1. Ba4Zr3S10 [I4/mmm]: r2SCAN+rVV10 dimensionless Fröhlich parameter α (electrons) 1.51, Fröhlich polaron binding energy for electrons 53.9 meV, effective mass of the large electron polaron 0.489 m_e, hole Fröhlich coupling constant α 2.41, Eb of the large hole polaron 86.3 meV